First-principles data

r²SCAN predicts that CuHf2Si3 (Pnma) has an atomic volume of 15.6 Å3/atom.